DFT results

Sc6SbSe5 (C2/m, No. 12), wavelength: 633, thickness: 10 by DFT (PBEsol) → redness minus yellowness (a* − b*) 4.8
ordered Hf0.5Zr2.5N2 (C2/m, No. 12) by r2SCAN meta-GGA → redness minus yellowness (a* − b*) -9.0